First-principles data

1. CoAuAl in P3m1: r2SCAN (remark: another spin order may be lower) total magnetic moment per formula unit 1.47 μB
2. Ti$_5$Ga$_3$ in P6$_3$/mcm: r2SCAN net magnetic moment 1.77 μB per formula unit
3. Sr$_2$RhRuO$_6$ in R$\bar{3}$: r2SCAN magnetic moment 3.0 μB/formula unit
4. Cs$_2$Mg(CO$_3$)$_2$ in R$\bar{3}$m: r²SCAN+rVV10 magnetic moment per formula unit 0.00 μB
5. MnTiO$_3$ in R3c: PBE+U magnetic moment per formula unit 0.00 μB
6. Mn$_2$FeGa in F$\bar{4}$3m: r2SCAN (remark: doubtful; another spin order may be lower) net magnetic moment 7.21 μB/formula unit
7. Li$_3$Mn$_2$CoO$_6$ in P1: r2SCAN net moment per formula unit 0.00 μB
8. ScCrI$_6$ in P$\bar{3}$1m: r²SCAN+U+rVV10 total spin moment per formula unit 0.00 μB
9. ZnSnF$_4$ in C2/c: PBEsol magnetic moment per formula unit 0.00 μB
10. Y$_2$IrGe$_2$ in C2/m: r2SCAN total spin moment per formula unit 0.00 μB
11. MnCu$_2$Al Heusler alloy: r²SCAN+SOC total spin moment per formula unit 3.71 μB
12. MgCo$_2$ZnIn$_4$ in Pnnm: r2SCAN (remark: the magnetic order is undecided) net magnetic moment per f.u. 0.23 μ_B
13. BiBS$_3$ in P6$_3$: r²SCAN+rVV10 total spin moment 0.00 μB per formula unit
14. Ca$_2$TiVO$_6$ in P4/mmm: r2SCAN (remark: doubtful; another spin order may be lower) net magnetic moment per f.u. 1.00 μ_B
15. Sr$_2$HgPb in Fm$\bar{3}$m: r²SCAN+rVV10 net magnetic moment 0.00 μB per formula unit
16. Eu2STe in P4/mmm: HSE06 (remark: another spin order may be lower) total magnetic moment per formula unit 13.99 μB